First-principles data

We ran HSE06+SOC on negative charge carriers (e⁻) in cubic TiMg6O8 (Fm-3m, cubic) and found that its thermopower at 600 K for a doping level of 1e+18 cm⁻³ is -844 μV/K, its thermopower at 600 K for a doping level of 1e+19 cm⁻³ is -646 μV/K, its thermopower at 600 K for a doping level of 1e+20 cm⁻³ is -447 μV/K and its thermopower at 600 K for a doping level of 1e+21 cm⁻³ is -248 μV/K. We ran HSE06+SOC on holes in KAlH4P4O14 (P-1) and found that its thermopower at 600 K for a doping level of 1e+18 cm⁻³ is 781 μV/K, its thermopower at 600 K for a doping level of 1e+19 cm⁻³ is 582 μV/K, its thermopower at 600 K for a doping level of 1e+20 cm⁻³ is 384 μV/K and its thermopower at 600 K for a doping level of 1e+21 cm⁻³ is 182 μV/K.